Computed values

formula, symmetry, system, theory, remark, result
Ag3Mg2RuO6, C2/m, -, r2SCAN shifted to the HSE06 gap, -, refractive index at 589 nm (at 9° from a) 2.82; refractive index at 589 nm (along b) 3.03; refractive index at 589 nm (nearly perpendicular to the ab plane) 3.50
Au3NbTe2Se2, Cmm2, holes, r2SCAN + spin-orbit coupling, "The undoped crystal's own electrons and holes change the coefficient by 10 μV/K or more up to 10¹⁸ per cm³ at 900 K, and the second set's often at heavier doping and lower temperature too. Those values hang on the gap, and on giving electrons and holes the same relaxation time. r2SCAN usually makes a gap too narrow. HSE06 gives these bands a gap of 1.46 eV", Seebeck coefficient at 900 K (doping 1e+18 per cm³) 584 μV/K; Seebeck coefficient at 900 K (doping 1e+19 per cm³) 407 μV/K; Seebeck coefficient at 900 K (doping 1e+20 per cm³) 239 μV/K; Seebeck coefficient at 900 K (doping 1e+21 per cm³) 124 μV/K
Pa2I8Cl, C2/m, -, hybrid DFT (HSE06), -, theoretical least direct gap 0.77 eV
FeNi6Sb, P-6m2, -, r2SCAN + spin-orbit coupling, -, spin magnetisation 0.74 T